First-principles data

When Nb10Ga6C (P-31m) is calculated with r2SCAN, the mean Bader charge on niobium atoms is 0.82 e, the mean Bader charge on gallium atoms is -1.06 e and the mean Bader charge on carbon atoms is -1.88 e.

We ran r2SCAN on MgRhZn (Imma) and found that its 450 nm reflectance is 45 %, its 550 nm reflectance is 50 %, its 633 nm reflectance is 57 % and its 650 nm reflectance is 58 %.

We ran r²SCAN+rVV10 on a hexagonal WS2 (0001)/orthorhombic SrSi6N8 (010) junction and found that its work of separation (WoS) is 0.30 J/m^2, its shortest interfacial contact distance is 3.13 Å and its interface dipole Δ is 0.01 eV.

We ran r²SCAN+rVV10 on amorphous hafnium silicon lanthanum oxide (Si/(Hf+Si+La) = 0.1, La/(Hf+Si+La) = 0.06) (remark: a learned potential made the glass) and found that its density is 8.579 g/cm^3, its modulus of elasticity is 133.273 GPa, its avg. CN of cations is 6.204, its mean nearest-neighbour bond distance is 2.104 Å and its formation energy per atom (E_form) is -3.653 eV per atom.

We ran r²SCAN with HSE06 band edges on Pb_Ba in BaPbF6 (R-3) (in the growth that favours it most) (remark: further charges may be stable) and found that its formation energy with the Fermi level at midgap is 0.19 eV.

We ran PET-MAD-S 1.6+D3(BJ) (machine-learned potential) on MgHg3Te4 (P-43m) and found that its lowest zone-centre optic mode frequency (negative when imaginary) is 22.62 cm⁻¹.

We ran r2SCAN on Ti3Au2NiGaAl2 (Amm2) (on the lattice of Ti3Rh2NiGaAl2) and found that its D(E) averaged from about 0.2 eV below to about 0.2 eV above EF is 0.651 states/eV per atom.

When cubic Laves phase HfMo2 is calculated with r2SCAN, the ωp,mid/ωp,max (principal values) is 1, the solar-weighted absorptance of a planar surface is 36 %, the visible light transmittance of a film 200 nm thick is 0.00 %, the negative of the ratio of the real to the imaginary part of the permittivity at 555 nm is 0.08, the reflectance R at λ = 555 nm is 64 % and the reflectivity difference ΔR between polarisations at λ = 555 nm is 0 points.

We ran r2SCAN on Ti4CoGe (P4/mcc) and found that its real part ε1 of the complex permittivity for 633 nm light is 3.8 and its ε2 at 633 nm is 20.

We ran rigid-ion Morse (force field) on Al2ZnGeO6 (R3) and found that its mean atomic volume is 9.0 Å³/atom.

When CaRhSn (Pnma) is calculated with r2SCAN, the bandwidth of hyperbolic dispersion is 0.00 eV and the mean imaginary dielectric constant ε₂ due to interband transitions at wavelengths of 800 to 2500 nm is 32.

We ran r²SCAN+rVV10 on a cubic Rb2PbCl6 (110)/cubic CdSe (110) junction and found that its work of separation (WoS) is 0.380 J/m^2, its shortest interfacial contact distance is 2.24 Å and its interface dipole Δ is 0.00220 eV.

We ran r2SCAN on the MnCu2Zn6(0 1 0) surface (C2/m) (3.8 Å film) (remark: not the ground state; doubtful) and found that its spin polarization P close to the Fermi level is -19.48 %.

When ScHfSn (P4/nmm) is calculated with HSE06 (remark: without LO-TO splitting), the ω_max(Γ) is 201 cm⁻¹.

When MgAgVO4 (I-4) is calculated with PBEsol, the static εr is 6.9.

We ran HSE06 + spin-orbit coupling on positive charge carriers (holes) in Cs2LiScI6 (P-3m1) and found that its Seebeck coefficient (1e+18 cm⁻³ doping, 300 K) is 574 μV/K, its Seebeck coefficient (1e+19 cm⁻³ doping, 300 K) is 377 μV/K, its Seebeck coefficient (1e+20 cm⁻³ doping, 300 K) is 196 μV/K and its Seebeck coefficient (1e+21 cm⁻³ doping, 300 K) is 83 μV/K.

When amorphous Fe–Co–B alloy (80 at.% Fe, 8 at.% Co and 12 at.% B) is calculated with r2SCAN (remark: a learned potential made the glass), the density is 7.536 g/cm^3, the mean coordination number (MCN) is 12.295, the mean nearest-neighbour bond distance is 2.517 Å and the formation energy per atom (E_form) is 0.072 eV per atom.

We ran r²SCAN + spin-orbit coupling on Ti2InC MAX phase (remark: The undoped crystal's own electrons and holes change the coefficient by 10 μV/K or more up to 10²¹ per cm³ at 300 K, up to 10²¹ at 600 K and up to 10²¹ at 900 K, and the second set's often at heavier doping and lower temperature too. Those values hang on the overlap, and on giving electrons and holes the same relaxation time. r2SCAN can close a real gap. HSE06 gives these bands no gap) and found that its Seebeck coefficient along a at zero doping and T = 300 K is 8 μV/K, its Seebeck coefficient along a at zero doping and T = 600 K is 16 μV/K, its Seebeck coefficient along a at zero doping and T = 900 K is 23 μV/K, its intrinsic c-axis thermopower at 600 K is -15 μV/K and its intrinsic c-axis thermopower at 900 K is -23 μV/K.

When Ge3Te4 (R-3m) is calculated with r²SCAN+D4, the interlayer sliding barrier is 1.42 meV/Å² and the sliding energy barrier (higher value if there are two interlayer gaps) is 1.42 meV/Å².

We ran r2SCAN on La2LuRhO6 (P21/c) and found that its energy above the convex hull is 12 meV atom⁻¹, its atomization energy per atom is 6.54 eV per atom and its density is 8.03 g/cm^3.

When the Nowotny–Juza LiZnP (110)/rhombohedral NaInSe2 (11-20) heterointerface, lattice match 2 is calculated with r²SCAN+rVV10 with HSE06 band edges, the valence-band edge of LiZnP above that of NaInSe2 is 1.41 eV and the conduction-band edge of LiZnP above that of NaInSe2 is 1.48 eV.

When S_i in Sb2S3 (C2/m) is calculated with r²SCAN+rVV10 with HSE06 band edges, the zero-phonon line energy E_ZPL for capture of an electron by the defect with charge +2 is 1.06 eV and the lattice reorganization energy λ (e⁻ capture, initial q = +2) is 1.13 eV.

We ran r2SCAN on Y3RuIr2In2Sn (Amm2) and found that its elastic tensor component C44 is 28.4 GPa, its elastic tensor component C55 is 54.3 GPa and its elastic tensor component C66 is 51.3 GPa.

We ran r2SCAN on CsYMnCl6 (P312) and found that its mean atomic volume is 34.1 Å³/atom.